Simulation summary

Task: estimate the r2SCAN result for VPd$_{4}$Au$_{3}$ (I4/mmm).
Answer: E$_{hull}$ 5 meV per atom, cohesive energy 4.11 eV/atom, total density of states (TDOS) at E$_{F}$ 0.45 per eV per atom, bare Sommerfeld coefficient 8.48 mJ/(mol K²), crystal density 14.05 g/cm3 and E$_{form}$ (SOC) -0.198 eV/atom

Task: estimate the r2SCAN result for La$_{6}$CoIrSn$_{2}$ (C2/m).
Answer: E$_{hull}$ 106 meV per atom, cohesive energy 4.78 eV/atom, total density of states (TDOS) at E$_{F}$ 0.62 per eV per atom, bare Sommerfeld coefficient 14.5 mJ/(mol K²), crystal density 6.86 g/cm3 and E$_{form}$ (SOC) -0.582 eV/atom

Task: estimate the r2SCAN result for Ca$_{3}$Ag$_{2}$Ge (P$\bar{3}$m1).
Answer: E$_{hull}$ 49 meV per atom, cohesive energy 3.10 eV/atom, total density of states (TDOS) at E$_{F}$ 0.33 per eV per atom, bare Sommerfeld coefficient 4.68 mJ/(mol K²) and crystal density 4.66 g/cm3

Task: estimate the r2SCAN result for ordered NbAs$_{0.5}$P$_{0.5}$ (Pc).
Answer: orientation-averaged linear thermal expansion coefficient α$_{L}$(300 K) 5.977 10⁻⁶/K, Grüneisen coefficient at a temperature of 300 K 1.481, C$_{p}$ at 300 K 44.78 J/(mol K) and entropy at 298.15 K 48.98 J/(mol K)

Task: estimate the r2SCAN result for Pd$_{6}$In$_{2}$As (P$\bar{6}$2m).
Answer: E$_{hull}$ 45 meV per atom, cohesive energy 4.08 eV/atom, total density of states (TDOS) at E$_{F}$ 0.34 per eV per atom, bare Sommerfeld coefficient 7.20 mJ/(mol K²) and crystal density 10.56 g/cm3

Q: What does r2SCAN, harmonic give for Ca2PdGa3 (Cm)?
A: The first phonon band gap edge ratio from r2SCAN (upper/lower, 1 when there is no gap) is 1, the zero-point energy (ZPE) calculated with r2SCAN is 26.2 meV per atom and the entropy of lattice vibrations at 298 K at the r2SCAN level is 220.8 J/(mol K).

Task: estimate the PBEsol+DMFT at 600 K with a fixed double counting result for Ti$_{6}$Mn$_{5}$Ir (Immm).
Answer: smaller of the magnetic-ion shares of the valence and conduction band edge states in DMFT, taken as 0 when no gap exists or a wide band sets it 0.00 % and electronic heat capacity coefficient by DMFT 35 mJ/(mol K²)

Q: What does r2SCAN give for Ag$_{6}$TeSe$_{2}$ (C2/c)?
A: The E$_{hull}$ is 39 meV per atom, the cohesive energy is 2.81 eV/atom, the total density of states (TDOS) at E$_{F}$ is 0.016 per eV per atom, the bare Sommerfeld coefficient is 0.36 mJ/(mol K²), the crystal density is 7.82 g/cm3 and the E$_{form}$ (SOC) is -0.080 eV/atom.